First-principles data

According to DFT (r2SCAN), tetragonal Y2TiPt3Ga4 (space group P-4m2) has an ε″ (interband, 3 eV) of 9.6 and an ε″ (interband, 5 eV) of 7.3.